Computed values

Na2PbTcCl8 [P2/m] by r²SCAN+rVV10 => energy separation to the next valence band of the same spin 0.11 eV
Fe2 Mn1 [C2/m, #12] by r2SCAN => formation enthalpy 0.10 eV per atom
C2 S1 Se2 Y6 [C2/m, #12] by r2SCAN => reflection dip wavelength λ_dip 700 nm, reflectance at the local minimum of the reflection spectrum 26 %
As4 Te3 [R-3m, #166] by r²SCAN+rVV10 => ε2^inter(0.5 eV) 36, ε2^inter(0.75 eV) 50, ε2^inter(1 eV) 61, ε2^inter(1.25 eV) 64, ε2^inter(1.5 eV) 76, ε2^inter(2 eV) 56
Al1 Ru1 Th1 [Pnma, #62] by r2SCAN => L* 80, a* value 2, b* value 0.00, chroma (C*ab) 2
Ag1 In1 Sn1 [Ima2, #46] by r2SCAN => bulk modulus B0 62 GPa
emplectite (BiCuS2) by r²SCAN with spin–orbit coupling (remark: The undoped crystal's own electrons and holes change the coefficient by 10 μV/K or more up to 10¹⁹ per cm³ at 600 K and up to 10²⁰ at 900 K, and the second set's often at heavier doping and lower temperature too. Those values, of which some even have their sign reversed, hang on the gap, and on giving electrons and holes the same relaxation time. r2SCAN usually makes a gap too narrow) => intrinsic conductivity per unit relaxation time (σ/τ) at T = 300 K 7.3e-05 ×10¹⁸ per Ω m s, intrinsic conductivity per unit relaxation time (σ/τ) at T = 600 K 0.049 ×10¹⁸ per Ω m s, intrinsic conductivity per unit relaxation time (σ/τ) at T = 900 K 0.56 ×10¹⁸ per Ω m s
Zn4Ga2Te5 [I41/amd], (103) surface by r²SCAN+rVV10 (remark: may be polar) => surface energy γ 0.57 J/m²
In1 Nb1 Ta4 [C2/m, #12] by r2SCAN => In quadrupolar coupling constant CQ (absolute value) 65.6 MHz, max. NQR freq. (In) 10.9 MHz
O3 Pt1 Sr1 [P6_322, #182] by LDA (remark: doubtful: it includes the strain energy of another functional's geometry) => formation enthalpy -1.88 eV per atom
B1 C2 F13 O1 S1 [P1, #1] by r²SCAN+D4 => G 3 GPa, elastic modulus (E) 7 GPa
ordered Cd0.4Hg0.6S0.6Se0.4 [Imm2, #44], (001) in-plane biaxial strain of -2.4% by PBEsol => softest optical mode frequency at q = 0 (negative if unstable) 19.64 cm⁻¹
CdGeN2 [Pna21] by r²SCAN with spin–orbit coupling => Seebeck coefficient Sa of the undoped material at 900 K -667 μV K⁻¹, Seebeck coefficient along b at zero doping and T = 900 K -713 μV K⁻¹, intrinsic Seebeck coefficient along the c axis at 900 K -591 μV K⁻¹
Hf2PtAu [P21/m] by r2SCAN => G 52.4 GPa, elastic modulus (E) 143 GPa, Poisson ratio (ν) 0.36, mass density 16.1 g/cm^3, B 170 GPa, AU 4.4
Al1 La2 Ni4 Si3 [P-4m2, #115] by MACE-MPA-0 (machine-learned potential) => atomic volume 16.5 Å³/atom
Cl1 F4 K1 [I4/mcm, #140] by r2SCAN => atomic volume 16.7 Å³/atom
Ni2 Se2 Te1 V1 [P2_1/m, #11] by r²SCAN+rVV10 => elastic constant C11 31.9 GPa, elastic constant C12 19.2 GPa, elastic constant C13 23.4 GPa, elastic constant C22 101 GPa, elastic constant C23 21.2 GPa, elastic constant C33 81.9 GPa
Ga2 Hg1 Li8 [R-3m, #166] by r2SCAN => bare intraband plasma frequency ħω_p 5.80 eV, lowest plasmon energy 2.83 eV, width of the transparent region above the plasmon frequency 0.00 eV, plasmonic figure of merit −ε′/ε″ at 633 nm 2.9, total solar absorptance of an opaque surface 23 %, daylight transmission at 10 nm thickness 61 %
Cu1 Ga4 Pt3 Sr2 [P-4m2, #115] by r2SCAN => EFG Vzz (Sr) 2.22 ×10²¹ V/m², (Vxx − Vyy)/Vzz at the Sr site 0.51, Sr quadrupolar coupling constant CQ (absolute value) 16.4 MHz, max. NQR freq. (Sr) 2.67 MHz, EFG Vzz (Cu) 3.90 ×10²¹ V/m², (Vxx − Vyy)/Vzz at the Cu site 0.00
Mo1 N1 Na3 O3 [Pmn2_1, #31], valence-band holes by r²SCAN with spin–orbit coupling (remark: The holes are so heavy that they may hop rather than move in bands, which the calculation assumes) => Seebeck coefficient (1e+18 cm⁻³ doping, 300 K) 824 μV K⁻¹, Seebeck coefficient (1e+19 cm⁻³ doping, 300 K) 625 μV K⁻¹, Seebeck coefficient (1e+20 cm⁻³ doping, 300 K) 428 μV K⁻¹, Seebeck coefficient (1e+21 cm⁻³ doping, 300 K) 236 μV K⁻¹
Na(110) on Ta2C(0001) (anti-CdI2 structure) by r²SCAN+rVV10 => ideal work of separation (W_sep) 1.50 J/m², effective work of adhesion min(W_sep, 2γ_metal) 0.526 J/m², contact angle 0 degrees, vertical distance across the interface 2.87 angstrom
Au3 Ba2 Mg1 [Fmmm, #69] by r2SCAN => reflectivity for light of wavelength 450 nm 38 %, reflectivity for light of wavelength 550 nm 56 %, reflectivity for light of wavelength 633 nm 59 %, reflectivity for light of wavelength 650 nm 59 %
ordered Rb0.5Li0.5MnI4 [P-3, #147] by r²SCAN+U+rVV10 => atomic volume 37.7 Å³/atom
PtInBi [F-43m] by r2SCAN => calculated bandgap energy 0.00 eV